{"formula": "trigonal Ir₃Ag₂Cu", "sg": "P3m1", "xc": "PET-OMat-S (machine-learned potential)", "unit-cell volume [Å³]": 181.2, "number of atoms in the cell": 12, "volume per atom [Å³]": 15.10}
{"formula": "ZnTlGaSe2Te2", "sg": "C2", "xc": "r²SCAN", "unit-cell volume [Å³]": 417.8, "number of formula units Z": 2, "volume per atom [Å³]": 29.84}
{"formula": "orthorhombic Cd₃SSeTe", "sg": "Imm2", "xc": "GGA-PBE", "cell volume (12 atoms) [Å³]": 365.5}
{"formula": "cubic NiAg", "sg": "Pm3̄m", "xc": "GGA-PBE", "unit-cell volume (Z = 1) [Å³]": 28.82, "volume per atom [Å³]": 14.41}
{"formula": "tetragonal Cd₃BeS₄", "sg": "I4̄2m", "xc": "r2SCAN+rVV10", "cell volume (Z = 2) [Å³]": 348.3, "volume per atom [Å³]": 21.77}
{"formula": "trigonal ScGe₂SbTe₅", "sg": "P3m1", "xc": "rev-vdW-DF2", "conventional cell volume [Å³]": 262.4, "number of formula units Z": 1, "volume per atom [Å³]": 29.15}
{"formula": "trigonal In₃Sb₂", "sg": "P3̄m1", "xc": "r2SCAN+rVV10", "volume of the unit cell (5 atoms) [Å³]": 151.6}
{"formula": "rhombohedral Au₂Ga₂C₃", "sg": "R3m", "xc": "PET-MAD-S 1.6 (machine-learned potential)", "cell volume V (hexagonal axes, Z = 3) [Å³]": 299.2}